According to PET-MAD-S 1.6 (machine-learned potential), C2Hf3ScTe2 in #187 has a heat of formation of -1.02 eV/atom.